Simulation summary

r2SCAN, for the best-conducting or the mean polarisation run on tetragonal Ta4GaSi (I422) (remark: above a zero of ε1 at 1.37 eV that is too damped to count) finished: energy of the first plasmon for the polarisation of highest conductivity or averaged over polarisations = 20.82 eV
r2SCAN, for the best-conducting or the mean polarisation run on In5Ga2 (Ibam) finished: energy of the first plasmon for the polarisation of highest conductivity or averaged over polarisations = 11.67 eV